Computed values

Within r²SCAN+rVV10, AlICl6 (No. 4) is found to have an electron effective mass m_n* (density of states) of 9.1 m0, an effective density of states in the conduction band at 300 K of 6.9e+20 cm^-3, an energy difference between the first and second conduction bands of 0.00 eV, a hole effective mass of 4.7 m0, a m_h* (DOS) of 4.3 m0 and a valence band effective density of states N_v at 300 K of 2.2e+20 cm^-3.
SrTmIO6 (No. 163) was studied in r2SCAN, where its energy spacing of the two uppermost valence bands equals 0.00 eV.
Within r2SCAN, CaPd3Au2 (No. 191) is found to have a shear modulus G of 46.2 GPa, a modulus of elasticity of 123 GPa, a Poisson coefficient of 0.33, a density of 11 g/cm3, a B of 119 GPa and a universal anisotropy factor A_U of 0.28.
Al2GaAs3 (No. 146) was studied in LMBJ, where its calculated band gap equals 1.86 eV.
amorphous 85SiO2·15CaO was studied in r²SCAN+rVV10 (remark: a learned potential made the glass), where its harmonic heat capacity at 100 K equals 0.274 J g⁻¹ K⁻¹, its harmonic heat capacity at 150 K equals 0.423 J g⁻¹ K⁻¹, its harmonic heat capacity at 200 K equals 0.546 J g⁻¹ K⁻¹, its harmonic heat capacity at 250 K equals 0.648 J g⁻¹ K⁻¹, its harmonic heat capacity at 300 K equals 0.733 J g⁻¹ K⁻¹ and its harmonic heat capacity at 400 K equals 0.861 J g⁻¹ K⁻¹.
YAgMgTe3 (P21/m) was studied in HSE06 + spin-orbit coupling, where its intrinsic electrical conductivity in the most conductive direction divided by the relaxation time at 600 K equals 0.0012 ×10¹⁸ per Ω m s, its intrinsic electrical conductivity in the most conductive direction divided by the relaxation time at 900 K equals 0.042 ×10¹⁸ per Ω m s, its σ/τ (no doping, second principal direction, T = 600 K) equals 0.00087 ×10¹⁸ per Ω m s, its σ/τ (no doping, second principal direction, T = 900 K) equals 0.026 ×10¹⁸ per Ω m s, its relaxation-time-normalized conductivity at 600 K (undoped, third-highest principal value) equals 0.00026 ×10¹⁸ per Ω m s and its relaxation-time-normalized conductivity at 900 K (undoped, third-highest principal value) equals 0.0084 ×10¹⁸ per Ω m s.
Within r²SCAN+rVV10, Cs3AtO4 (No. 44) is found to have an average Bader volume per Cs atom of 35.4 Å^3, an average Bader volume per At atom of 23.1 Å^3 and an average Bader volume per O atom of 18.1 Å^3.
Within r²SCAN with HSE06 band edges, Ta2Si on a Cd2SeTe(001) substrate (remark: this method failed its lab check) is found to have an E_c − E_F at the interface of -0.19 eV and an E_F − E_v at the interface of 1.28 eV.
NdVO3 (No. 11) was studied in r²SCAN+U (remark: 4f moments left out), where its maximum atomic magnetic moment μ_max equals 1.49 μB, its saturation magnetization equals 0.00 T and its magnetic energy difference ΔE = E_other − E_FM (lowest-energy other order) equals -17 meV per magnetic atom.
Within HISS, VMnFeSn (No. 216) is found to have a frequency of the lowest Γ-point optical mode (negative values denote imaginary frequencies) of 175.4 1/cm.
the cubic NaBr(100)/orthorhombic CsS(101) interface, lattice match 3 was studied in r²SCAN+rVV10 with HSE06 band edges, where its VBO (NaBr − CsS) equals -2.79 eV and its CBO (NaBr − CsS) equals -0.151 eV.
CaMgAgZn (No. 216) was studied in r2SCAN, where its shortest Ca–Ag bond length equals 3.02 Å, its shortest Mg–Ag bond length equals 3.02 Å and its shortest Mg–Zn bond length equals 3.02 Å.
Within r2SCAN, Y6CTe3S2 (No. 12) is found to have a density of states at the Fermi energy including spin-orbit interaction of 0.40 per eV per atom.
Within r²SCAN+U+rVV10, MnAl2Br2Cl6 (No. 12) is found to have a calculated minimum direct band gap of 4.52 eV.
C2H6ClCuSe (No. 14) was studied in r²SCAN+rVV10, where its E above hull equals 66 meV per atom, its cohesive energy E_c equals 3.66 eV per atom and its density equals 2.71 g/cm3.
Mg4NiBi (No. 15) was studied in r2SCAN, where its EFG V_zz (Ni) equals -4.31 ×10²¹ V/m², its EFG asymmetry parameter η at the Ni site equals 0.01, its absolute value of the nuclear quadrupole coupling constant of nickel equals 16.9 MHz, its highest Ni NQR frequency equals 8.44 MHz, its EFG V_zz (Bi) equals 15.0 ×10²¹ V/m² and its EFG asymmetry parameter η at the Bi site equals 0.94.
SrMgIn6 (No. 123) was studied in r2SCAN, where its real part of the dielectric constant at a wavelength of 633 nm equals -15 and its optical dielectric constant (imaginary part, 633 nm) equals 24.
Within r²SCAN+rVV10, La2CuTe4 (No. 4) is found to have a density of states at the Fermi energy including spin-orbit interaction of 0.07 per eV per atom.
V6O13 (Cm) was studied in r²SCAN+U, where its B_0 equals 171 GPa.
Within r2SCAN, V2H (divanadium hydride) (No. 141) is found to have a heat of formation of -0.18 eV per atom.
Within r2SCAN, ordered Sr0.25Ca0.75TiO3 (No. 6) is found to have an electron effective mass along [010] of 0.61 m0, an electron effective mass along an axis tilted 8 degrees from [10−1] of 1.1 m0 and an electron effective mass along an axis tilted 8 degrees from [101] of 1.3 m0.
BaZrN2 (No. 122) was studied in r²SCAN shifted to the HSE06 gap, where its direct-transition absorption onset at α = 1 × 10⁴ cm⁻¹ equals 3.25 eV, its calculated absorption threshold measured from the band-gap energy equals 0.11 eV, its direct-transition absorption onset at α = 10 × 10⁴ cm⁻¹ equals 3.40 eV, its optical absorption coefficient for vertical transitions at a wavelength of 589 nm equals 0.00 per μm and its limiting efficiency of a 0.5-micrometre-thick solar cell based on the direct absorption spectrum equals 2.5 %.
Cs5AgSi3Te9 (No. 198) was studied in r²SCAN+rVV10, where its shear modulus G equals 5 GPa and its modulus of elasticity equals 13 GPa.
A H interstitial defect in ordered In0.5Ga0.5Te (No. 186) was studied in r²SCAN+rVV10, against HSE06's band edges (remark: relaxed again to a c axis 6% shorter than its try's), where its defect donor level below the conduction band edge equals 0.77 eV and its formation energy of H_i⁺ at the VBM equals 1.71 eV.